Compound & Symmetry & Case & Functional & Phonon frequency at 50% of cumulative κ_lat (grain size 100 nm) [cm-1] & Phonon frequency at 90% of cumulative κ_lat (grain size 100 nm) [cm-1] \\
\hline
ZnSnSbP & I212121 & at 600 K & r²SCAN+rVV10 & 49 & 99 \\
Cu6SnWS8 & F-43m, cubic & at 600 K & r2SCAN & 38 & 75 \\
SrGeOSe2 & P212121, orthorhombic & at 300 K & r2SCAN & 44 & 228 \\
ordered MgSe0.5S0.5 & I-42d, tetragonal & at 600 K & r2SCAN & 65 & 153 \\
CdVO3 & Pnma, orthorhombic & at 300 K & r²SCAN+U & 66 & 451 \\
BiGa2Se4 & P4/nnc & at 600 K & r²SCAN+rVV10 & 36 & 146 \\
Ca2Zn2P3 & C2/m, monoclinic & at 300 K & r2SCAN & 70 & 178 \\
scheelite-type samarium orthoarsenate & - & at 300 K & r2SCAN & 90 & 253 \\
NiMn2O8 & P-3, trigonal & at 300 K & r²SCAN+U+rVV10 & 63 & 188 \\
SrCaO2 & R-3m & at 600 K & r2SCAN & 104 & 287 \\
SrDy2S4 & Pnma & at 300 K & r2SCAN & 53 & 118 \\
Sr3Mg2Cu2P4 & P-3m1, trigonal & at 300 K & r2SCAN & 80 & 199 \\
topaz-type Al2GeO4F2 & - & at 600 K & r2SCAN & 113 & 343 \\